Calculated properties

Formula & Symmetry & Case & Theory & Remark & Result \\
\hline
Ta4SrO10 & P1 & - & r²SCAN & - & crystal density 8.55 g/cm³; energy relative to the most stable decomposition products 176 meV/atom; cohesive energy Ec 7.07 eV per atom \\
PbSnCaTe3 & Imm2 & - & SCAN+rVV10 & - & average electron effective mass 0.12 m_0 \\
ScInB2O6 & R-3 & magnesium substituting for scandium (Mg_Sc) & r2SCAN with HSE06 band edges & further charges may be stable & charge-state transition level (0/-) referenced to the VBM 1.27 eV; charge-state transition level (0/-) under the CBM 4.71 eV \\
MoMg3N3 & Cmcm & T/K = 600 & r²SCAN & - & phonon frequency below which 50% of the heat is carried 78 cm⁻¹; phonon frequency below which 90% of the heat is carried 250 cm⁻¹ \\
Fe2MnTi3 & P4/mmm & - & GGA-PBEsol & - & lowest zone-centre optic mode frequency (negative when imaginary) 115.3 cm⁻¹ \\
ReNa4N3 & Cc & - & r²SCAN & - & first-order pressure coefficient of the electronic gap -9.1 meV/GPa; calculated slope of Eg versus the natural logarithm of volume 0.41 eV; calculated direct-gap volume deformation potential aV 0.01 eV; inverse volume compressibility 44.5 GPa \\
CuSeO4·5H2O & P-1 & - & r2SCAN+rVV10 & - & saturation magnetization 0.064 T \\
CuNi12Mn3 & P4/mmm & - & r2SCAN + spin-orbit coupling & - & orbital moment of Cu for c-axis magnetisation 0.008 μ_B; μ_orb of Cu (spins ∥ a) 0.002 μ_B \\
GeMo2O8 & P2/c & - & r²SCAN & - & formation energy per atom -1.91 eV per atom \\
Fd-3m YNi2(100)/Fm-3m CaS(100) stack & - & - & r2SCAN+rVV10 & this method failed a lab check: work of separation & ideal work of separation 1.10 J/m^2 \\
Cu3TaTeSe3 & R3m & - & HSE & - & calculated band gap 2.18 eV \\
ZnTe & P6_3mc & hydrogen at an interstitial site (H_i) & r2SCAN+rVV10 with HSE06 band edges & - & charge-state transition level (+/-) referenced to the VBM 0.96 eV; charge-state transition level (+/-) under the CBM 1.36 eV \\
V2IrSrO8 & P-3m1 & - & r²SCAN & - & NN V–O separation 1.64 angstrom; NN Ir–O separation 1.95 angstrom; NN Sr–O separation 2.64 angstrom \\
Y4MgCr3O12 & P-1 & - & r2SCAN+U shifted to the HSE06 gap & - & refractive index (589 nm, 24° from c) 2.06; principal refractive index at 589 nm (10° from a) 2.22; RI at 589 nm (vibration direction 23° from b) 2.27 \\
Al4CdAs4Se & R3m & T/K = 600 & r²SCAN & - & frequency below which phonons contribute 50% of κL in 100 nm grains 92 cm⁻¹; frequency below which phonons contribute 90% of κL in 100 nm grains 140 cm⁻¹ \\
a-As0.18Te0.55Se0.27 & - & - & r2SCAN with HSE06's shift & a learned potential made the glass & index of refraction at 1550 nm 4.225 \\
Pt14RhSb & Cmmm & - & r²SCAN & - & mean Rh Bader volume 14.2 Å3; mean Pt Bader volume 15.9 Å3; mean Sb Bader volume 14.5 Å3 \\
RbTiSe2 & - & (001) film, about 8 Å thick (on the ordered crystal's own axes), with Te for the outermost Se & SCAN+rVV10 & - & largest local spin magnetic moment μ_spin 0.947 μ_B \\
a-Hf–Si–O (16.7 at.% Hf, 16.7 at.% Si and 66.7 at.% O) & - & carbon substituting for oxygen (C_O), mean across sites & HSE & this method failed its lab check; a learned potential made the glass & charge-state transition level (-/2-) referenced to the VBM 3.57 eV; charge-state transition level (-/2-) under the CBM 2.37 eV; charge-state transition level (+/-) referenced to the VBM 3.30 eV; charge-state transition level (+/-) under the CBM 2.64 eV; charge-state transition level (0/2-) referenced to the VBM 3.53 eV; charge-state transition level (0/2-) under the CBM 2.41 eV \\
VZr3S8 & R-3m & isolated sheet, 1L nanosheet & r2SCAN+D3(BJ) & - & energy of cleavage 0.33 J/m^2 \\
P6_3mc MoN(10-10)/F-43m GaP(110) stack & - & - & r2SCAN+rVV10 & - & closest atomic contact across the interface 1.95 angstrom; potential step due to the interface dipole 0.380 eV \\
tetragonal YC2 & I4/mmm & (001)-oriented surface, outermost layer C, subsurface Y & r²SCAN & - & isotropic surface stress f (tensile positive) 1.9 N/m \\
AlHf3C & Cmcm & - & r2SCAN, from the optical spectrum & - & plasma frequency of the conduction electrons 4.15 eV \\
ZnMn6GeN2 & P4/mmm & - & r²SCAN & - & total magnetic moment per atom 0.01 μB per atom \\
huntite CaMg3C4O12 & - & aluminum substituting for magnesium (Al_Mg) & r2SCAN with HSE06 band edges & - & charge-state transition level (+/0) referenced to the VBM 5.59 eV; charge-state transition level (+/0) under the CBM 1.45 eV; charge-state transition level (0/-) referenced to the VBM 5.96 eV; charge-state transition level (0/-) under the CBM 1.08 eV; charge-state transition level (-/2-) referenced to the VBM 6.06 eV; charge-state transition level (-/2-) under the CBM 0.97 eV \\
Co3In2S2 & R-3m & - & r²SCAN & - & principal EFG component Vzz at the Co site -7.58 ×10²¹ V/m²; EFG asymmetry (Co) 0.55; size of the Co NMR quadrupolar coupling CQ 77.0 MHz; highest pure quadrupole resonance frequency of cobalt 16.0 MHz; principal EFG component Vzz at the S site -4.51 ×10²¹ V/m²; EFG asymmetry (S) 0.30 \\
AgPt3Ca2Ge4 & P-4m2 & - & r²SCAN & - & optical reflectivity R at 450 nm 46 %; optical reflectivity R at 550 nm 60 %; optical reflectivity R at 633 nm 67 %; optical reflectivity R at 650 nm 68 % \\
Cmcm NiB(111)/P4/nmm AgLaOS(103) stack & - & - & r2SCAN+rVV10 & this method failed a lab check: work of separation & ideal work of separation 1.75 J/m^2 \\
PaSc3Cs4Se8 & R-3m & - & r2SCAN+rVV10 & - & total magnetic moment per atom 0.00 μB per atom \\
amorphous Ti54Nb40Hf6 oxide & - & - & r²SCAN & a learned potential made the glass & static dielectric constant 27.158 \\
CdTbCsSe3 & Cmcm & - & r2SCAN and r2SCAN+rVV10 & - & εs 11.4 \\
Si5C3Sn2 & Imm2 & - & GGA-PBEsol & - & crystal density 4.440 g/cm³; mean nearest-neighbour distance 2.075 angstrom; a-axis length 3.102 angstrom; cell length b 22.47 angstrom; lattice parameter c 4.442 angstrom; mean Sn–neighbor distance (4 nearest neighbors) 2.875 angstrom \\